First-principles data

At the r²SCAN+U level, Cs2PaNp3O12 [P-1] shows a formation energy relative to the convex hull of 7 meV/atom and a mass per unit volume of 6.61 g cm⁻³.
At the DFT (PBEsol) level, Hf4VC3As2(0001) [#164] shows a specific surface energy of 1.98 J m-2.
At the DFT (r2SCAN) level, CsBaRhF6 [#216] shows a Bader partial charge averaged over Cs sites of 0.92 e, a Bader partial charge averaged over Ba sites of 1.78 e, a Bader partial charge averaged over Rh sites of 1.59 e and a Bader partial charge averaged over F sites of -0.71 e.
According to r²SCAN+rVV10, C16H12CdCl2N4O2 [C2/c] has a Bader partial charge averaged over Cd sites of 1.24 e, a Bader partial charge averaged over C sites of 0.38 e, a Bader partial charge averaged over O sites of -1.24 e, a Bader partial charge averaged over N sites of -1.35 e, a Bader partial charge averaged over H sites of 0.17 e and a Bader partial charge averaged over Cl sites of -0.67 e.